DFT results

1. tetragonal AgBa₂AsO₆ in I4/m: SevenNet-l3i5 (machine-learned potential) (remark: doubtful: it relaxed to a cell whose proportions differ from the given one's by over 8%) volume of the conventional unit cell 279.5 Å³, number of formula units Z 2, volume per atom 13.98 Å³
2. trigonal Bi₂STeCl₂ in P3m1: optB88-vdW volume of the conventional unit cell (Z = 1) 185.0 Å³
3. Ga3AlP4 in R3m: GFN1-xTB (tight binding) volume of the conventional unit cell (hexagonal axes) 533.0 Å³, number of formula units Z 3
4. tetragonal W₅Nb₄Ta in P4/mmm: optPBE-vdW volume of the conventional unit cell 171.0 Å³, number of formula units Z 1
5. cubic ZnMg₃O₄ in Pm3̄m: MACE-MPA-0 (machine-learned potential) volume of the conventional unit cell 78.30 Å³, number of atoms in the cell 8
6. tetragonal Cd₂Na₂F₄BrCl in I4mm: r2SCAN+D4 volume of the conventional unit cell (Z = 2) 392.5 Å³
7. triclinic Cr₂MnSe₄ in P1̄: HSE (remark: doubtful) volume of the conventional unit cell (Z = 1) 144.5 Å³
8. tetragonal AlScN₂ in P4/mmm: DFT-LDA volume of the conventional unit cell 38.61 Å³, number of formula units Z 1, volume per atom 9.652 Å³
9. orthorhombic Al₂AgCo in Cmme: MACE-MPA-0 (machine-learned potential) volume of the conventional unit cell (16 atoms) 225.2 Å³
10. tetragonal GaIn₂P₃ in I4̄m2: DFT-LDA volume of the conventional unit cell (12 atoms) 276.4 Å³
11. orthorhombic Ni₂Zr₃Sc₃ in Amm2: r²SCAN volume of the conventional unit cell 324.6 Å³, number of atoms in the cell 16
12. orthorhombic In₄Ba₅Te₄S₇ in Imm2: r2SCAN0 volume of the conventional unit cell 1282 Å³, number of atoms in the cell 40
13. cubic UB₁₂ in Fm3̄m: SevenNet-0 (machine-learned potential) volume of the conventional unit cell (Z = 4) 413.7 Å³
14. monoclinic SnSr₂O₂S₂ in C2/m: GGA-PBEsol volume of the conventional unit cell (Z = 2) 274.5 Å³
15. monoclinic TiHgO₃ in C2/m: r²SCAN volume of the conventional unit cell 276.8 Å³, number of formula units Z 4, volume per atom 13.84 Å³
16. hexagonal Ni₃Ta₄ in P6/mmm: r²SCAN volume of the conventional unit cell (Z = 1) 101.9 Å³
17. 2H-SnS2 in P-3m1: rev-vdW-DF2 volume of the conventional unit cell 69.55 Å³, number of formula units Z 1
18. type-I clathrate Au₃Ba₄Ge₂₀: HSE volume of the conventional unit cell 1277 Å³, number of atoms in the cell 54, volume per atom 23.65 Å³
19. monoclinic C₅H₁₀N₂O₂ in C2/c: HSE06+D3 volume of the conventional unit cell 569.0 Å³, number of formula units Z 4, volume per atom 7.487 Å³
20. monoclinic Al₂Ga₄InYN₈ in Cm: GGA-PBEsol volume of the conventional unit cell 394.2 Å³, number of formula units Z 2
21. monoclinic Zr₃Hf₃N₄ in C2/m: GGA-PBE volume of the conventional unit cell 285.7 Å³, number of atoms in the cell 20
22. rhombohedral CdPb₆STe₆ in R3m: r²SCAN volume of the conventional unit cell (hexagonal axes, Z = 3) 1368 Å³
23. Be4B in P4/nmm: rVV10 volume of the conventional unit cell 77.90 Å³, number of atoms in the cell 10
24. orthorhombic Mn₄KSbO₇ in Cmc2₁: PBE+U volume of the conventional unit cell 732.2 Å³, number of atoms in the cell 52